DFT results

When the potassium americium oxide KAmO3 [Pm-3m] is calculated with r2SCAN shifted to the HSE06 gap, the direct-transition absorption coefficient α(589 nm) is 0.00 per μm and the photovoltaic efficiency limit of a 0.5 μm film from direct optical transitions is 9.5 %.
We ran r2SCAN+rVV10 shifted to the HSE06 gap on cubic rubidium hexaiodotellurate and found that its direct-transition absorption coefficient α(589 nm) is 3.1 per μm and its photovoltaic efficiency limit of a 0.5 μm film from direct optical transitions is 16.0 %.
We ran r2SCAN shifted to the HSE06 gap on cubic tin dioxide [Pa-3] and found that its direct-transition absorption coefficient α(589 nm) is 0.00 per μm and its photovoltaic efficiency limit of a 0.5 μm film from direct optical transitions is 8.4 %.
We ran r2SCAN shifted to the HSE06 gap with spin–orbit coupling on the zinc iridium telluride ZnIr2Te4 [Fd-3m] and found that its direct-transition absorption coefficient α(589 nm) is 16 per μm and its photovoltaic efficiency limit of a 0.5 μm film from direct optical transitions is 15.6 %.